| formula | symmetry | method | cell volume (36 atoms) [Å³] | volume per atom [Å³] |
|---|---|---|---|---|
| Ba3Al2N4 | Pnna, orthorhombic | r2SCAN+rVV10 | 629.3 | 17.48 |